Calculated properties

Within DFT-r2SCAN, Ba2Pt6AlP [R-3m] is found to have a resistivity times mean free path along worst axis of 200 ×10⁻¹⁶ Ω m².
Within DFT-r2SCAN, Cu2InSeS2 [Cc] is found to have a resistivity times mean free path along worst axis of 31.8 ×10⁻¹⁶ Ω m².
Within DFT-r2SCAN, La2AlSi2 [P4/mbm, tetragonal] is found to have a resistivity times mean free path along worst axis of 26.3 ×10⁻¹⁶ Ω m².
ScNi2Sn [P63/mmc] was studied in DFT-r2SCAN, where its resistivity times mean free path along worst axis equals 21.9 ×10⁻¹⁶ Ω m².
ScRhAl [Pnma, orthorhombic] was studied in DFT-r2SCAN, where its resistivity times mean free path along worst axis equals 44.8 ×10⁻¹⁶ Ω m².
Within DFT-r2SCAN, PtZn2Ga [P6_3/mmc, hexagonal] is found to have a resistivity times mean free path along worst axis of 26.3 ×10⁻¹⁶ Ω m².
Li4PdCd [Cmcm, orthorhombic] was studied in DFT-r2SCAN, where its resistivity times mean free path along worst axis equals 14.7 ×10⁻¹⁶ Ω m².
Y3Al4 [Immm, orthorhombic] was studied in DFT-r2SCAN, where its resistivity times mean free path along worst axis equals 36.6 ×10⁻¹⁶ Ω m² and its spin polarisation of current equals 22 %.
Within DFT-r2SCAN, Pd15Zn4Sb [P4/mmm, tetragonal] is found to have a resistivity times mean free path along worst axis of 16.8 ×10⁻¹⁶ Ω m².
CaHf2Pd9 [P4/mmm] was studied in DFT-r2SCAN, where its resistivity times mean free path along worst axis equals 28.4 ×10⁻¹⁶ Ω m².
Within DFT-r2SCAN, Hf2CSb [R-3m, rhombohedral] is found to have a resistivity times mean free path along worst axis of 32.2 ×10⁻¹⁶ Ω m².
NbRuPd2 [P4/mmm, tetragonal] was studied in DFT-r2SCAN, where its resistivity times mean free path along worst axis equals 15.0 ×10⁻¹⁶ Ω m².